Computed values

Compound	Space group	Method	Result
monoclinic La₄IrAsTe₂	P2/m	r2SCAN+rVV10	mean Bader basin volume (La) 23.4 Å³; mean Bader basin volume (Ir) 35.3 Å³; mean Bader basin volume (As) 35.3 Å³; mean Bader basin volume (Te) 42.7 Å³
Ti4RhPd	Cmmm	r²SCAN	mean Bader basin volume (Rh) 21.9 Å³; mean Bader basin volume (Pd) 20.6 Å³
tetragonal Ba₄Hg₃Tl	I4/mmm	r²SCAN	mean Bader basin volume (Ba) 30.8 Å³; mean Bader basin volume (Hg) 41.9 Å³; mean Bader basin volume (Tl) 45.3 Å³
orthorhombic Ca₅CuAg₂	Pbam	r²SCAN	mean Bader basin volume (Ca) 17.7 Å³; mean Bader basin volume (Cu) 47.3 Å³; mean Bader basin volume (Ag) 49.0 Å³